At the a learned potential, harmonic, on a structure that the potential relaxed and DFT didn't level, LiH3SO5 (Cc) shows a zero-point energy by a learned potential of 160.7 meV per atom and a vibrational entropy at 298 K by a learned potential of 138 J/(mol K).